DFT results

[DFT (r2SCAN)] Cu2MnSbO4 in P-3m1: site-averaged Mn spin moment (incl. induced contributions) = 4.01 Bohr magnetons
[r2SCAN+U] NaCoF3 in Cmcm, no. 63: site-averaged Co spin moment (incl. induced contributions) = 3 Bohr magnetons
[r2SCAN+U] Sr2CrO4 in P21/c, no. 14: site-averaged Cr spin moment (incl. induced contributions) = 2 Bohr magnetons
[r2SCAN+U+rVV10] K2MnCl5 in I4mm: site-averaged Mn spin moment (incl. induced contributions) = 4 Bohr magnetons
[DFT (r2SCAN)] NiIr2Cu in C2/m, no. 12: site-averaged Ni spin moment (incl. induced contributions) = 0.77 Bohr magnetons, site-averaged Ir spin moment (incl. induced contributions) = 0.33 Bohr magnetons
[r2SCAN+rVV10] Rb2MnGeS4 in Fddd, no. 70: site-averaged Mn spin moment (incl. induced contributions) = 5 Bohr magnetons
[r2SCAN+U] ScHfWO6 in P42nm, no. 102: site-averaged W spin moment (incl. induced contributions) = 1 Bohr magnetons
[DFT (r2SCAN)] CaPdF4 in P21/c, no. 14: site-averaged Pd spin moment (incl. induced contributions) = 2 Bohr magnetons
[DFT (r2SCAN)] Ca2Fe2P2N in C2/m, no. 12: site-averaged Fe spin moment (incl. induced contributions) = 3.12 Bohr magnetons
[DFT (r2SCAN)] KCr(SeO4)2 in C2/m, no. 12: site-averaged Cr spin moment (incl. induced contributions) = 3 Bohr magnetons
[r2SCAN+U] Cs3Fe2F9 in P63/mmc, no. 194: site-averaged Fe spin moment (incl. induced contributions) = 5 Bohr magnetons
[DFT (r2SCAN)] Zr6FeSb2 in P-62m: site-averaged Fe spin moment (incl. induced contributions) = 1.84 Bohr magnetons
[r2SCAN+U] FeBO3 in P63/mmc: site-averaged Fe spin moment (incl. induced contributions) = 5 Bohr magnetons
[DFT (r2SCAN)] Sr2CaOsO6 in P21/c, no. 14: site-averaged Os spin moment (incl. induced contributions) = 2 Bohr magnetons
[r2SCAN+U] NiCo2AsO6 in R3: site-averaged Ni spin moment (incl. induced contributions) = 2 Bohr magnetons
[DFT (r2SCAN)] iron(III) oxyfluoride in Pmn21, no. 31: site-averaged Fe spin moment (incl. induced contributions) = 4.68 Bohr magnetons
[DFT (r2SCAN)] LiY2MnS5 in Cmc21, no. 36: site-averaged Mn spin moment (incl. induced contributions) = 3.81 Bohr magnetons
[DFT (r2SCAN)] CaMg14FeO16 in Pmmm, no. 47: site-averaged Fe spin moment (incl. induced contributions) = 3.95 Bohr magnetons
[r2SCAN+rVV10] C14H28MnN2O12S2 in P-1: site-averaged Mn spin moment (incl. induced contributions) = 5 Bohr magnetons
[DFT (r2SCAN)] CsAg2IrCl8 in P-1: site-averaged Ag spin moment (incl. induced contributions) = 0.62 Bohr magnetons, site-averaged Ir spin moment (incl. induced contributions) = 0.71 Bohr magnetons
[DFT (r2SCAN)] RhPd2Pt2 in R-3m: site-averaged Rh spin moment (incl. induced contributions) = 1.16 Bohr magnetons, site-averaged Pd spin moment (incl. induced contributions) = 0.32 Bohr magnetons, site-averaged Pt spin moment (incl. induced contributions) = 0.41 Bohr magnetons
[DFT (r2SCAN)] AgRu(SO4)2 in C2/m: site-averaged Ru spin moment (incl. induced contributions) = 1 Bohr magnetons
[DFT (r2SCAN)] brannerite-type CuV2O6 in C2/m: site-averaged Cu spin moment (incl. induced contributions) = 1 Bohr magnetons
[DFT (r2SCAN)] SrGd2F8 in C2/m, no. 12: site-averaged Gd spin moment (incl. induced contributions) = 7 Bohr magnetons
[r2SCAN+U+rVV10] Pb2CuCl6 in P21/c, no. 14: site-averaged Cu spin moment (incl. induced contributions) = 1 Bohr magnetons
[DFT (r2SCAN)] Li4ScOsO6 in C2, no. 5: site-averaged Os spin moment (incl. induced contributions) = 3 Bohr magnetons
[r2SCAN+U] EuZn2P2 in P-3m1: site-averaged Eu spin moment (incl. induced contributions) = 6.99 Bohr magnetons
[DFT (r2SCAN)] Fe3Sb4O6F6 in R3m, no. 160: site-averaged Fe spin moment (incl. induced contributions) = 3.94 Bohr magnetons
[DFT (r2SCAN)] SrMnAl9 in P63/mmc, no. 194 (remark: With all its spins parallel, the crystal lies 38 meV per spin above this order in r2SCAN, which is far more than in the model. So its spins don't follow the model, and none of these values can be relied on): site-averaged Mn spin moment (incl. induced contributions) = 1.54 Bohr magnetons
[DFT (r2SCAN)] Ta4FePt in P4/mcc, no. 124: site-averaged Fe spin moment (incl. induced contributions) = 0.76 Bohr magnetons
[r2SCAN+U] RaNi3V2O8(OH)2 in R-3m, no. 166 (remark: Some of its fitted couplings may be false, so none of these values can be relied on): site-averaged Ni spin moment (incl. induced contributions) = 2 Bohr magnetons
[r2SCAN+U] GdAg2CrO4 in P-3m1: site-averaged Gd spin moment (incl. induced contributions) = 7 Bohr magnetons, site-averaged Cr spin moment (incl. induced contributions) = 3 Bohr magnetons